DFT results

compound & symmetry & case & theory & remark & calculated band gap [eV] & measured \\
\hline
Au3LaF12 & No. 167 & - & HSE & - & 4.52 & - \\
Sn6Hf5Sc5 & No. 38 & - & r²SCAN & - & 0.00 & - \\
Al3TiO5N & P1 & - & HSE & - & 4.54 & - \\
Mg41Pr5 & No. 87 & - & r²SCAN & 4f levels left out & 0.00 & - \\
Zn6LaCa2 & No. 191 & - & r²SCAN & - & 0.00 & - \\
strontium chromate (SrCrO4) & No. 14 & - & HSE & - & 4.28 & band gap = 2.44 eV \\
RhLaPO & No. 129 & - & r²SCAN & - & 0.00 & - \\
Gd1.25Y0.75Ti2O7 & Fd-3m & random alloy & HSE & - & 4.45 & - \\